Computed values

Compound	Symmetry	Method	Result
Pb2LuTaO6	Pnma	r²SCAN+rVV10	unit cell volume (40 atoms) 575.6 Å³
post-perovskite calcium iridate	-	optB88-vdW	unit cell volume 231.0 Å³; number of formula units Z 4
Ba2 Mg1 P2	Pnma	r²SCAN	unit cell volume (Z = 4) 623.2 Å³
Sc3 Sn2 Ta1	P-3m1	PET-OMAD-S (machine-learned potential)	unit cell volume 122.7 Å³; number of formula units Z 1